First-principles data

At the a learned potential, harmonic, at constant volume, without any electrons' part, on a structure that the potential relaxed and DFT didn't level, AgPbI3 (space group Cmc21, No. 36) shows a lattice specific heat C_v at 298 K (harmonic phonons, ML potential) of 123.5 J/(mol K).
According to r2SCAN, HoNi2B2C (space group I4/mmm, No. 139) has an energy above the convex hull of 0.0 meV per atom, an electronic density of states at the Fermi level N(E_F) of 0.54 per eV per atom, a bare electronic specific heat coefficient γ of 7.68 mJ/(mol K²) and a density of 8.23 g/cm^3.
According to PBEsol+DMFT, TaVTi4Ga2 (space group I4/mmm) (+1% biaxial strain in the (001) plane) has a Sommerfeld constant of 66.632 mJ/(mol K²).
According to r2SCAN, Ga-doped Au2Bi (Ga on 2/8 Bi sites) (remark: it fails the test of stability) has a (V_compound − V_elements)/V_elements of -2.94 %, a formation enthalpy of 0.0306 eV/atom and an E(compound) − E(competing phases) of 0.0670 eV/atom.